half-Heusler LuPdSb (space group F-43m) was studied in LDA, where its E$_f$ equals -1.11 eV atom⁻¹.
Within rev-vdW-DF2, Cs$_2$Ta$_3$I$_6$Cl$_3$ (space group C2/m) is found to have an E$_f$ of -1.08 eV atom⁻¹.
LaPd$_2$Ga$_3$ (space group P6/mmm) was studied in r2SCAN+rVV10, where its E$_f$ equals -0.81 eV atom⁻¹.
Mg6Ni16Ge7 (space group Fm-3m) was studied in r²SCAN, where its E$_f$ equals -0.36 eV atom⁻¹.
Within r2SCAN+rVV10, PbSO$_3$ (space group Pnma) is found to have an E$_f$ of -1.45 eV atom⁻¹. When PbSO3 (Pnma) is measured, the formation enthalpy is -657 kJ/mol, or -1.36 eV/atom (298.15 K).
YPd$_2$Cd (space group Fm$\bar{3}$m) was studied in r²SCAN, where its E$_f$ equals -0.75 eV atom⁻¹.
Within r²SCAN, Li$_2$Ba$_3$Au$_4$ (space group I4/mmm) is found to have an E$_f$ of -0.66 eV atom⁻¹.